DFT results

HSE06 predicts that a Cl-on-O substitution (Cl$_\text{O}$) in a-SiO$_2$ (remark: this method missed its lab check; a learned potential made the glass; HSE06 spreads holes too much in silica; only 3 of 6 sites gave a value) has a standard deviation over sites of the vertical level above valence band (charge 0 to +1) of 0.20 eV and a standard deviation over sites of the vertical level above valence band (charge 0 to -1) of 0.05 eV.
HSE06 predicts that Si on Ti's site in amorphous SrTiO3 (remark: this method missed its lab check; a learned potential made the glass) has a standard deviation over sites of the vertical level above valence band (charge +1 to 0) of 0.21 eV.
HSE06 predicts that a Ta-on-Al substitution (Ta$_\text{Al}$) in a-AlN (remark: this method missed its lab check in oxides; a learned potential made the glass; only 3 of 6 sites gave a value; often inside a band) has a standard deviation over sites of the vertical level above valence band (charge 0 to -1) of 0.23 eV.
HSE06 predicts that Pt on Ta's site in amorphous Ta2O5 (remark: this method missed its lab check; a learned potential made the glass) has a standard deviation over sites of the vertical level above valence band (charge 0 to -1) of 0.37 eV, a standard deviation over sites of the vertical level above valence band (charge -1 to 0) of 0.11 eV, a standard deviation over sites of the vertical level above valence band (charge -2 to -1) of 0.35 eV, a standard deviation over sites of the vertical level above valence band (charge -2 to -3) of 0.52 eV, a standard deviation over sites of the vertical level above valence band (charge -3 to -2) of 0.41 eV and a standard deviation over sites of the vertical level above valence band (charge -4 to -3) of 0.27 eV.
HSE06 predicts that a Sb-on-La substitution (Sb$_\text{La}$) in a-La$_2$O$_3$ (remark: this method missed its lab check; a learned potential made the glass) has a standard deviation over sites of the vertical level above valence band (charge +1 to +2) of 0.63 eV, a standard deviation over sites of the vertical level above valence band (charge +1 to 0) of 0.43 eV, a standard deviation over sites of the vertical level above valence band (charge 0 to +1) of 0.24 eV and a standard deviation over sites of the vertical level above valence band (charge -1 to 0) of 0.69 eV.
HSE06 predicts that Cr on In's site in amorphous InGaZnO4 (remark: this method missed its lab check; a learned potential made the glass; only 3 of 6 sites gave a value) has a standard deviation over sites of the vertical level above valence band (charge +1 to +2) of 0.29 eV and a standard deviation over sites of the vertical level above valence band (charge +1 to 0) of 0.38 eV.
HSE06 predicts that a Re-on-Si substitution (Re$_\text{Si}$) in a-La$_2$Si$_2$O$_7$ (remark: this method missed its lab check; a learned potential made the glass) has a standard deviation over sites of the vertical level above valence band (charge +3 to +2) of 0.37 eV, a standard deviation over sites of the vertical level above valence band (charge +2 to +3) of 0.43 eV, a standard deviation over sites of the vertical level above valence band (charge +2 to +1) of 0.40 eV, a standard deviation over sites of the vertical level above valence band (charge +1 to +2) of 0.64 eV, a standard deviation over sites of the vertical level above valence band (charge +1 to 0) of 0.65 eV and a standard deviation over sites of the vertical level above valence band (charge 0 to +1) of 0.42 eV.
HSE06 predicts that a Ti-on-Te substitution (Ti$_\text{Te}$) in a-TeO$_2$ (remark: this method missed its lab check; a learned potential made the glass; only 2 of 6 sites gave a value) has a standard deviation over sites of the vertical level above valence band (charge -2 to -1) of 0.28 eV.
HSE06 gives Lu on Zr's site in amorphous ZrO2 (remark: this method missed its lab check; a learned potential made the glass; only 2 of 6 sites gave a value) a standard deviation over sites of the vertical level above valence band (charge -1 to 0) of 0.03 eV.
HSE06 predicts that a Gd-on-Si substitution (Gd$_\text{Si}$) in a-Si$_2$N$_2$O (remark: this method missed its lab check in oxides; a learned potential made the glass) has a standard deviation over sites of the vertical level above valence band (charge 0 to -1) of 0.09 eV.
HSE06 predicts that a S-on-O substitution (S$_\text{O}$) in a-GeO$_2$ (remark: this method missed its lab check; a learned potential made the glass) has a standard deviation over sites of the vertical level above valence band (charge +1 to 0) of 0.35 eV, a standard deviation over sites of the vertical level above valence band (charge 0 to +1) of 0.24 eV and a standard deviation over sites of the vertical level above valence band (charge -1 to 0) of 0.37 eV.
HSE06 predicts that Y on Si's site in amorphous Si4O5N2 (remark: this method missed its lab check in oxides; a learned potential made the glass; HSE06 spreads holes too much in silica; only 3 of 6 sites gave a value) has a standard deviation over sites of the vertical level above valence band (charge -1 to 0) of 0.23 eV.
HSE06 gives a W-on-Hf substitution (W$_\text{Hf}$) in a-Al$_2$HfO$_5$ (remark: this method missed its lab check; a learned potential made the glass) a standard deviation over sites of the vertical level above valence band (charge +2 to +1) of 0.44 eV, a standard deviation over sites of the vertical level above valence band (charge +1 to +2) of 0.33 eV, a standard deviation over sites of the vertical level above valence band (charge +1 to 0) of 0.08 eV, a standard deviation over sites of the vertical level above valence band (charge 0 to +1) of 0.27 eV, a standard deviation over sites of the vertical level above valence band (charge 0 to -1) of 0.34 eV and a standard deviation over sites of the vertical level above valence band (charge -1 to 0) of 0.27 eV.